Simulation summary

Within DFT-r2SCAN, BaPtInSn2 [Imm2, #44] is found to have a unit cell volume of 271.0 Å³, a number of atoms in the cell of 10 and a volume per atom of 27.10 Å³.
Within rev-vdW-DF2, hcp Ru [P63/mmc] is found to have a unit cell volume of 27.45 Å³, a number of atoms in the cell of 2 and a volume per atom of 13.72 Å³.
NiCd2 [Cmcm, #63] was studied in DFT-r2SCAN, where its unit cell volume (Z = 4) equals 210.2 Å³.
Zr4Al3C6 [P6_3/mmc, #194] was studied in DFT-PBEsol, where its unit cell volume (Z = 2) equals 315.1 Å³.
HfTiIr6 [P4/mmm, #123] was studied in DFT-r2SCAN, where its unit cell volume (8 atoms) equals 118.5 Å³ and its volume per atom equals 14.81 Å³.
Within DFT-r2SCAN, Cu6Al5 [Cmm2, #35] is found to have a unit cell volume (22 atoms) of 291.3 Å³.
Within Tersoff (force field), Si4C [C2/m, #12] (remark: doubtful: it relaxed to a cell whose proportions differ from the given one's by over 8%) is found to have a unit cell volume (20 atoms) of 312.3 Å³.
Within DFT-PBEsol, ScTe [P6_3/mmc, #194] is found to have a unit cell volume of 194.8 Å³ and a number of formula units Z of 4.
Within DFT-PBEsol, Pb4CdS5 [Immm, #71] is found to have a unit cell volume (Z = 2) of 490.3 Å³.
sellaite (MgF2) was studied in DFT-PBEsol, where its unit cell volume (6 atoms) equals 65.99 Å³ and its volume per atom equals 11.00 Å³.
AgInSe2 [R-3m, #166] was studied in DFT-HSE06, where its unit cell volume (hexagonal axes) equals 272.3 Å³, its number of atoms in the cell equals 12 and its volume per atom equals 22.69 Å³.
Within r²SCAN+SOC, V5Ru6Zn [Cmmm] is found to have a unit cell volume of 318.6 Å³ and a number of atoms in the cell of 24.